Task: estimate the r2SCAN+rVV10 result for Ba2CaAs2 (space group P21/c).
Answer: B/G ratio 2.47, longitudinal wave velocity 3.42 km s⁻¹, transverse sound velocity 1.76 km s⁻¹, average acoustic velocity 1.97 km s⁻¹, characteristic Debye temperature Θ 179 K and minimum lattice thermal conductivity 0.36 W m-1 K-1

Q: What does r2SCAN give for Al_i diffusion in β-trisilicon tetranitride (+1 charge state) (remark: this method missed its lab check)?
A: The migration energy along the [0 0 1] direction is 0.58 eV.

Task: estimate the r2SCAN+rVV10 result for Fm-3m LaTe(100) on Fm-3m LiF(100) (remark: this method failed a lab check: work of separation).
Answer: work of separation 0.254 J/m2

Q: What does HSE06 give for a vacancy on the indium sublattice (V_In) in CuInGeSe4 (space group I-4) (remark: further charges may be stable)?
A: The (-2/-1) thermodynamic transition level above the valence band edge is 0.99 eV, the (-2/-1) thermodynamic transition level below the conduction band edge is 0.74 eV, the (-3/-2) thermodynamic transition level above the valence band edge is 1.13 eV and the (-3/-2) thermodynamic transition level below the conduction band edge is 0.61 eV.

Task: estimate the r2SCAN+rVV10 result for AgCuI2Br6 (space group P-1).
Answer: density of states at the Fermi level with spin-orbit coupling 0.32 per eV per atom

Q: What does r2SCAN+rVV10 give for RbK3Au2Bi2 (space group Pm)?
A: The valence-band separation E_v1 − E_v2 is 0.40 eV.

Q: What does r2SCAN+U+rVV10 give for Tl2MnBr3Cl (space group Immm)?
A: The Cl-site V_zz is 9.26 ×10²¹ V/m², the quadrupole asymmetry parameter for chlorine is 0.13, the Cl NQCC (absolute value) is 18.3 MHz and the highest Cl NQR frequency is 9.17 MHz.

Q: What does r2SCAN give for ordered La2Ni3PtSi0.5Ge3.5 (space group I-42m)?
A: The volume per atom is 17 Å³/atom.

Q: What does r2SCAN with HSE06 band edges give for magnesium on the silicon site (Mg_Si) in high-temperature clinoenstatite (magnesium metasilicate) (space group C2/c)?
A: The (-2/-1) thermodynamic transition level above the valence band edge is 3.21 eV and the (-2/-1) thermodynamic transition level below the conduction band edge is 3.38 eV.

Q: What does r2SCAN give for MnCo2Ga4 (space group Cmmm)?
A: The max. atomic moment is 3.33 Bohr magnetons, the magnetisation μ_0M is 0.00 T, the abs(P(E_F)) is 0.00 % and the energy change from FM to the most stable non-FM ordering is -24 meV per magnetic atom.

Task: estimate the HISS result for B1 yttrium(III) nitride ((001) biaxial strain, ε = +1%).
Answer: lowest optical phonon frequency at Γ (imaginary shown as negative) 211.0 cm⁻¹

Task: estimate the r2SCAN result for La3Mg2Sb3O14 (space group R-3m).
Answer: volume per atom 13 Å³/atom